DFT results

crystal  space group  theory  density of states at the Fermi energy [per eV per atom]
Fe3Co5  Im-3m  r2SCAN meta-GGA  0.58
NbMo  P4/nmm, #129  r2SCAN meta-GGA  0.57
Pd2Cu3Ga8  Cmmm  r2SCAN meta-GGA  0.30
ZnIn2Ga  P4/mmm  r2SCAN meta-GGA  0.39
Hf3Zr2Sb2  C2/m, #12  r2SCAN meta-GGA  0.74
LaPd10Pt2  Fmmm, #69  r2SCAN meta-GGA  1.13
Mg2PdZn  Cmcm  r2SCAN meta-GGA  0.34
ordered In0.3Ga0.7  C2/m, #12  r2SCAN meta-GGA  0.37
Co4PtAl5  P4/mmm, #123  r2SCAN meta-GGA  0.26
Ta2Mn3Fe  P6_3/mmc, #194  r2SCAN meta-GGA  0.72
Ba4Sr15La  P4/mmm, #123  r2SCAN meta-GGA  0.94
LaY2Si6  P6/mmm, #191  r2SCAN meta-GGA  0.65
V5Cr4Ga  P4/mmm, #123  r2SCAN meta-GGA  0.72
Y3SeS2  Immm, #71  r2SCAN meta-GGA  0.46
SrPd2Al5  Immm, #71  r2SCAN meta-GGA  0.29
Nb10Ge6S  P-31m, #162  r2SCAN meta-GGA  0.46
PdPt3  I4/mmm, #139  r2SCAN meta-GGA  1.41
Rh3Ge  I4/mcm, #140  r2SCAN meta-GGA  0.82
TaNb5Ru4  C2/m  r2SCAN meta-GGA  0.69
LaHf2Co9  R-3m  r2SCAN meta-GGA  0.94
FeTi5N6  C2/m, #12  r2SCAN meta-GGA  0.39
Hf2RuGa2  P4/mbm, #127  r2SCAN meta-GGA  0.34
La2PdCu3Ge4  P-4m2, #115  r2SCAN meta-GGA  0.37
Zr3Fe4Ge4  Immm, #71  r2SCAN meta-GGA  0.49
Y3RhPd2In2Sn  Amm2, #38  r2SCAN meta-GGA  0.71
ZrNbCr  Imma, #74  r2SCAN meta-GGA  0.90
Gd2Zn17  R-3m, #166  r2SCAN meta-GGA  0.21
Tl3InSe2  C2/m, #12  r2SCAN+rVV10  0.14
MgAu14Ge  Amm2, #38  r2SCAN meta-GGA  0.33
Ta3Ge2  P4/mbm, #127  r2SCAN meta-GGA  0.53
Y3ScAs4  Cmmm, #65  r2SCAN meta-GGA  0.080
FeCo14Zn  Amm2, #38  r2SCAN meta-GGA  0.80